Simulation summary

## Li2ZnF4 (C2/m)
r2SCAN meta-GGA results
EFG tensor eigenvalue V_zz for Li: 0.09 ×10²¹ V/m²
EFG asymmetry parameter η at the Li site: 0.89
magnitude of the Li quadrupole coupling constant: 0.087 MHz
frequency of the uppermost Li NQR line: 0.049 MHz
EFG tensor eigenvalue V_zz for Zn: 3.17 ×10²¹ V/m²
EFG asymmetry parameter η at the Zn site: 0.47

## AgSbH2Cl8 (C2/m)
r2SCAN+rVV10 results
EFG tensor eigenvalue V_zz for Ag: -1.97 ×10²¹ V/m²
EFG asymmetry parameter η at the Ag site: 0.28
EFG tensor eigenvalue V_zz for Sb: -4.24 ×10²¹ V/m²
EFG asymmetry parameter η at the Sb site: 0.17
magnitude of the Sb quadrupole coupling constant: 55.7 MHz
frequency of the uppermost Sb NQR line: 16.6 MHz